Calculated properties

With r²SCAN shifted to the HSE06 gap, we obtain for PbLi<sub>2</sub>O<sub>3</sub> (C2/c, no. 15) a calculated absorption threshold measured from the band-gap energy of 0.55 eV, a lowest photon energy with direct absorption coefficient α<sub>dir</sub> ≥ 10 μm⁻¹ of 3.21 eV, an α<sub>direct</sub> at λ = 589 nm of 0.00 per μm and a photovoltaic efficiency limit of a 0.5 μm film from direct optical transitions of 5.5 %.